Calculated properties

Task: estimate the r2SCAN result for tetragonal LiAgCrO₄ (space group I4̄) (without spin polarization).
Answer: atomic volume 13.9 Å³/atom

Task: estimate the r2SCAN result for hexagonal VWC₂ (space group P6₃/mmc).
Answer: density ρ 10.78 g/cc, cohesive energy 7.19 eV atom⁻¹ and D(EF) 0.214 per eV per atom

Task: estimate the PBEsol result for hexagonal Ta₂NbCN₂ (space group P6̄m2).
Answer: elastic tensor component C33 839.4 GPa, elastic tensor component C44 194.2 GPa, directionally averaged bare plasma frequency 3.963 eV, intraband plasma energy for polarisation parallel to the basal plane 4.619 eV, ωp ∥ c 2.108 eV and ρ0λ averaged over transport directions 13.79 10⁻¹⁶ Ω m²

Task: estimate the PBE result for half-Heusler HfIrAs.
Answer: net magnetization 0.00 μB per atom